Simulation summary

With r²SCAN, we obtain for SrZrO3 (C2/m) a mean separation ⟨d⟩ between zirconium and its 6 closest neighbors of 2.131 Å.